Computed values

Formula & Symmetry & Functional & ε_1 at 633 nm & Imaginary part of the relative permittivity at 633 nm \\
\hline
BaNiIrSi2 & I-4m2 & r2SCAN & -3.9 & 12 \\